{"compound": "GeSi3", "space_group": "R3m", "method": "PET-OMat-S (machine-learned potential)", "volume of the unit cell (hexagonal axes) [Å³]": 1015, "number of atoms in the cell": 48}
{"compound": "HfCo2B2", "space_group": "I4/mmm", "method": "r2SCAN", "volume of the unit cell (Z = 2) [Å³]": 100.0, "volume per atom [Å³]": 10.00}
{"compound": "antiperovskite Ti3AlC", "method": "HSE06", "volume of the unit cell [Å³]": 71.26, "number of atoms in the cell": 5, "volume per atom [Å³]": 14.25}
{"compound": "Sc2MoO6", "space_group": "I-42m", "method": "WC", "volume of the unit cell (18 atoms) [Å³]": 216.2}
{"compound": "tetragonal Au2In", "space_group": "I4/mmm, tetragonal", "method": "r2SCAN", "volume of the unit cell (6 atoms) [Å³]": 116.5}
{"compound": "trigonal Mg3CuAl3Si2", "space_group": "P3m1, trigonal", "method": "r2SCAN", "volume of the unit cell [Å³]": 168.1, "number of atoms in the cell": 9, "volume per atom [Å³]": 18.68}
{"compound": "monoclinic In7GaSi8O28", "space_group": "C2, monoclinic", "method": "r2SCANh", "volume of the unit cell [Å³]": 1026, "number of atoms in the cell": 88}
{"compound": "hexagonal close-packed Al", "method": "LDA", "volume of the unit cell [Å³]": 31.88, "number of atoms in the cell": 2, "volume per atom [Å³]": 15.94}